Q: What does r2SCAN give for Ba6Zn5 [Immm]?
A: The saturation magnetization is 0.013 T and the spin polarization P at the Fermi energy is 4 %.

Task: estimate the r2SCAN result for KCoTaS3 [P21/m].
Answer: saturation magnetization 0.12 T and spin polarization P at the Fermi energy -27 %

Task: estimate the r2SCAN+U result for Cd2UF8 [I-42m, tetragonal].
Answer: saturation magnetization 0.14 T

Q: What does r2SCAN give for Hf5Zr5Sb6 [Amm2, orthorhombic]?
A: The saturation magnetization is 0.081 T and the spin polarization P at the Fermi energy is 24 %.